Calculated properties

formula & space group & theory & result \\
\hline
PtTi$_{2}$Ba$_{4}$O$_{10}$ & Cmce & PET-MAD-S 1.6 (machine-learned potential) & cell volume V 1018 Å³; number of atoms in the cell 68 \\
BiZnPd$_{6}$Ba$_{2}$ & C2/m & DFT (r2SCAN) & unit cell volume (20 atoms) 468.2 Å³ \\
Cu$_{4}$PdSc & F$\bar{4}$3m & SCAN+rVV10 & cell volume (Z = 4) 314.6 Å³; volume per atom 13.11 Å³ \\
PdTeSe & P3m1 & DFT (PBEsol) & cell volume V (3 atoms) 63.87 Å³; volume per atom 21.29 Å³ \\
barium trisulfide (BaS$_{3}$) & C2/m & DFT (LDA) & cell volume 188.4 Å³; number of formula units Z 2; volume per atom 23.55 Å³ \\
Ag4InGa & Cmcm & hybrid DFT (HSE06) & cell volume 442.2 Å³; number of atoms in the cell 24 \\
Zn$_{2}$Au$_{4}$CuY & R$\bar{3}$m & DFT (r2SCAN) & cell volume V (hexagonal axes, Z = 3) 424.8 Å³ \\
TiCoCu2Al2 & Amm2 & PET-OMat-S (machine-learned potential) & unit-cell volume (Z = 2) 158.7 Å³ \\